When calcium hafnium vanadium oxide (CaHfV2O8) (space group I-4m2) is calculated with r²SCAN, the vibrational entropy S_vib at T = 50 K is 12 J/(mol K), the vibrational entropy S_vib at T = 100 K is 53 J/(mol K), the vibrational entropy S_vib at T = 200 K is 146 J/(mol K), the vibrational entropy S_vib at T = 298 K is 226 J/(mol K), the vibrational entropy S_vib at T = 600 K is 398 J/(mol K) and the vibrational entropy S_vib at T = 1000 K is 542 J/(mol K).

When CuZnMnSnSe4 (space group I-4) is calculated with r2SCAN+rVV10, the vibrational entropy S_vib at T = 50 K is 59.2 J/(mol K), the vibrational entropy S_vib at T = 100 K is 137.6 J/(mol K), the vibrational entropy S_vib at T = 200 K is 252.0 J/(mol K), the vibrational entropy S_vib at T = 298 K is 327.2 J/(mol K), the vibrational entropy S_vib at T = 600 K is 463.2 J/(mol K) and the vibrational entropy S_vib at T = 1000 K is 564.8 J/(mol K).

Experimentally, PbTiO3 (macedonite, P4mm) has a standard entropy of 111.9 J/(mol K) (298.15 K). When lead titanate (PbTiO3) (space group R-3) is calculated with r2SCAN+rVV10, the vibrational entropy S_vib at T = 50 K is 14.5 J/(mol K), the vibrational entropy S_vib at T = 100 K is 37.5 J/(mol K), the vibrational entropy S_vib at T = 200 K is 80.5 J/(mol K), the vibrational entropy S_vib at T = 298 K is 116.5 J/(mol K), the vibrational entropy S_vib at T = 600 K is 193.0 J/(mol K) and the vibrational entropy S_vib at T = 1000 K is 254.0 J/(mol K).

We ran r²SCAN on titanium copper phosphide (TiCu2P) (space group I4_1/amd) and found that its vibrational entropy S_vib at T = 50 K is 5.6 J/(mol K), its vibrational entropy S_vib at T = 100 K is 27.2 J/(mol K), its vibrational entropy S_vib at T = 200 K is 73.2 J/(mol K), its vibrational entropy S_vib at T = 298 K is 107.2 J/(mol K), its vibrational entropy S_vib at T = 600 K is 173.2 J/(mol K) and its vibrational entropy S_vib at T = 1000 K is 223.6 J/(mol K).

We ran r²SCAN on yttrium manganese gallium sulfide (Y3MnGaS7) (space group P6_3) and found that its vibrational entropy S_vib at T = 50 K is 30 J/(mol K), its vibrational entropy S_vib at T = 100 K is 107 J/(mol K), its vibrational entropy S_vib at T = 200 K is 252 J/(mol K), its vibrational entropy S_vib at T = 298 K is 356 J/(mol K), its vibrational entropy S_vib at T = 600 K is 556 J/(mol K) and its vibrational entropy S_vib at T = 1000 K is 706 J/(mol K).

We ran r2SCAN+rVV10 on MgSO4·5H2O (space group P-1) and found that its vibrational entropy S_vib at T = 50 K is 19 J/(mol K), its vibrational entropy S_vib at T = 100 K is 69 J/(mol K), its vibrational entropy S_vib at T = 200 K is 174 J/(mol K), its vibrational entropy S_vib at T = 298 K is 269 J/(mol K), its vibrational entropy S_vib at T = 600 K is 489 J/(mol K) and its vibrational entropy S_vib at T = 1000 K is 691 J/(mol K).

When strontium gallium phosphide (Sr3Ga2P4) (space group C2/c) is calculated with r²SCAN, the vibrational entropy S_vib at T = 50 K is 31.5 J/(mol K), the vibrational entropy S_vib at T = 100 K is 99.9 J/(mol K), the vibrational entropy S_vib at T = 200 K is 214.2 J/(mol K), the vibrational entropy S_vib at T = 298 K is 294.3 J/(mol K), the vibrational entropy S_vib at T = 600 K is 444.6 J/(mol K) and the vibrational entropy S_vib at T = 1000 K is 558.0 J/(mol K).

As measured, TeO3 (R-3c) has a standard entropy of 63.48 J/(mol K) (298 K). When tellurium trioxide (TeO3) (space group P6_322) is calculated with r²SCAN, the vibrational entropy S_vib at T = 50 K is 2.0 J/(mol K), the vibrational entropy S_vib at T = 100 K is 10.8 J/(mol K), the vibrational entropy S_vib at T = 200 K is 36.4 J/(mol K), the vibrational entropy S_vib at T = 298 K is 61.2 J/(mol K), the vibrational entropy S_vib at T = 600 K is 118.4 J/(mol K) and the vibrational entropy S_vib at T = 1000 K is 166.4 J/(mol K).

When LaMg2Pd (space group Cmcm) is calculated with r²SCAN, the vibrational entropy S_vib at T = 50 K is 21.2 J/(mol K), the vibrational entropy S_vib at T = 100 K is 58.0 J/(mol K), the vibrational entropy S_vib at T = 200 K is 113.6 J/(mol K), the vibrational entropy S_vib at T = 298 K is 150.8 J/(mol K), the vibrational entropy S_vib at T = 600 K is 218.4 J/(mol K) and the vibrational entropy S_vib at T = 1000 K is 269.2 J/(mol K).

We ran r2SCAN+rVV10 on Cd3Te2S (space group P3m1) and found that its vibrational entropy S_vib at T = 50 K is 57.0 J/(mol K), its vibrational entropy S_vib at T = 100 K is 121.2 J/(mol K), its vibrational entropy S_vib at T = 200 K is 209.4 J/(mol K), its vibrational entropy S_vib at T = 298 K is 265.8 J/(mol K), its vibrational entropy S_vib at T = 600 K is 368.4 J/(mol K) and its vibrational entropy S_vib at T = 1000 K is 444.6 J/(mol K).

When C26H20CoN10S2 (space group C2/m) is calculated with r2SCAN+rVV10, the vibrational entropy S_vib at T = 50 K is 83 J/(mol K), the vibrational entropy S_vib at T = 100 K is 206 J/(mol K), the vibrational entropy S_vib at T = 200 K is 425 J/(mol K), the vibrational entropy S_vib at T = 298 K is 620 J/(mol K), the vibrational entropy S_vib at T = 600 K is 1145 J/(mol K) and the vibrational entropy S_vib at T = 1000 K is 1687 J/(mol K).

We ran r2SCAN+rVV10 on bismuth indium telluride (Bi3InTe6) (space group R3m) and found that its vibrational entropy S_vib at T = 50 K is 110 J/(mol K), its vibrational entropy S_vib at T = 100 K is 242 J/(mol K), its vibrational entropy S_vib at T = 200 K is 403 J/(mol K), its vibrational entropy S_vib at T = 298 K is 500 J/(mol K), its vibrational entropy S_vib at T = 600 K is 673 J/(mol K) and its vibrational entropy S_vib at T = 1000 K is 800 J/(mol K).